clinopyroxene MnGeO3 by r2SCAN+U+rVV10 => volume of the unit cell 471.6 Å³, number of formula units Z 8
BaNi6B4 (P-3m1) by DFT-r2SCAN => cell volume V 135.4 Å³, number of atoms in the cell 11, volume per atom 12.31 Å³